Simulation summary

GGA-PBEsol run on orthorhombic Sc4Sb2PS [Cmmm, no. 65] finished: volume of the conventional unit cell (Z = 2) = 340.8 Å³
SCAN run on Al3GaO6 [R3] (remark: doubtful: the cell isn't fully relaxed) finished: volume of the conventional unit cell (hexagonal axes) = 261.7 Å³, number of formula units Z = 3, volume per atom = 8.723 Å³